GeSeTe (Pmm2) by r2SCAN+rVV10 => minimum germanium–selenium bond distance d_min 2.41 angstrom, minimum germanium–tellurium bond distance d_min 2.61 angstrom
BaNbRbSe4 (P2_1/m) by r2SCAN+rVV10 => minimum niobium–selenium bond distance d_min 2.39 angstrom, minimum barium–selenium bond distance d_min 3.29 angstrom, minimum rubidium–selenium bond distance d_min 3.47 angstrom
B2CCu2Y (I4/mmm) by DFT (r2SCAN) => minimum boron–carbon bond distance d_min 1.46 angstrom, minimum copper–boron bond distance d_min 2.19 angstrom, minimum yttrium–carbon bond distance d_min 2.50 angstrom
As2Ba3Cr2O5Sc2 (I4/mmm) by DFT (r2SCAN) => minimum scandium–oxygen bond distance d_min 1.98 angstrom, minimum chromium–arsenic bond distance d_min 2.56 angstrom, minimum barium–oxygen bond distance d_min 2.69 angstrom
Fr3Ca2Cl7 (I4/mmm) by r2SCAN+rVV10 => minimum calcium–chlorine bond distance d_min 2.69 angstrom, minimum francium–chlorine bond distance d_min 3.50 angstrom
Ca3Pd2P3 (Cmcm) by DFT (r2SCAN) => closest P–P contact distance 2.21 angstrom, minimum palladium–phosphorus bond distance d_min 2.39 angstrom, minimum calcium–phosphorus bond distance d_min 2.93 angstrom
AsLaORu (P4/nmm) by DFT (r2SCAN) => minimum lanthanum–oxygen bond distance d_min 2.38 angstrom, minimum ruthenium–arsenic bond distance d_min 2.42 angstrom
Co9Nb2Ta (R-3m) by DFT (r2SCAN) => closest Co–Co contact distance 2.43 angstrom, minimum niobium–cobalt bond distance d_min 2.55 angstrom, minimum tantalum–cobalt bond distance d_min 2.57 angstrom
Al5Au13 (C2/m) by DFT (r2SCAN) => minimum gold–aluminum bond distance d_min 2.57 angstrom
AlCu2 (Cmcm) by DFT (r2SCAN) => closest Cu–Cu contact distance 2.53 angstrom, minimum copper–aluminum bond distance d_min 2.54 angstrom
Br6CsHgU (P-31c) by r2SCAN+U => minimum uranium–bromine bond distance d_min 2.70 angstrom, minimum mercury–bromine bond distance d_min 3.64 angstrom, minimum cesium–bromine bond distance d_min 3.82 angstrom
Cr2Si3Ti3 (P6_3/mcm) by DFT (r2SCAN) => closest Cr–Cr contact distance 2.41 angstrom, minimum chromium–silicon bond distance d_min 2.51 angstrom, minimum titanium–silicon bond distance d_min 2.55 angstrom